Calculated properties

With DFT-r2SCAN, we obtain for triclinic Rb$_4$Re$_2$O$_9$ [No. 1] (gap: G0W0, wavelength: 470, thickness: 500) a calculated Kane energy of the transition across the least direct gap of 0.01 eV.